InAl2TiO6 (Pna2_1, no. 33)
functional: r2SCAN+U
unit cell volume (Z = 4): 430.4 Å³

Co2Pd2Cu3 (Imm2)
functional: r²SCAN
unit cell volume (14 atoms): 176.6 Å³

LuSc5Se4S4 (P-1, no. 2)
functional: r²SCAN
volume of the unit cell (Z = 1): 305.1 Å³

Zr3Si3N8 (Pm, no. 6)
functional: PBE
unit-cell volume: 190.9 Å³
number of atoms in the cell: 14

WRe3C4 (P-6m2, no. 187)
functional: r²SCAN
unit cell volume: 80.72 Å³
number of atoms in the cell: 8
volume per atom: 10.09 Å³

Cs2RbK6P3 (P-3m1, no. 164)
functional: LAK
cell volume (Z = 2): 897.6 Å³

OsSeTe (Pmn21)
functional: PET-MAD-S 1.6 (machine-learned potential)
volume of the conventional unit cell: 126.1 Å³
number of atoms in the cell: 6

C6H28N6S6Ge2 (P-1, no. 2)
functional: PBEsol
unit cell volume (Z = 2): 999.9 Å³

LiY (C2/m)
functional: r²SCAN
cell volume (Z = 48): 2624 Å³
volume per atom: 27.33 Å³

Zr2CO (P63/mmc)
functional: PBEsol
unit cell volume (8 atoms): 100.4 Å³

LaLuTa2N4O2 (Fmm2, no. 42)
functional: PBEsol
conventional cell volume: 496.1 Å³
number of formula units Z: 4
volume per atom: 12.40 Å³

Bi2Ga4O9 (Pbam)
functional: r²SCAN
conventional cell volume (30 atoms): 392.7 Å³
volume per atom: 13.09 Å³